| Compound | Space group | Case | Theory | Surface energy γ [J m-2] |
|---|---|---|---|---|
| ZrMoSi | Pnma | (112) slab | DFT-r2SCAN | 2.38 |
| Y6IrS5 | C2/m | (131) slab | DFT-r2SCAN | 0.81 |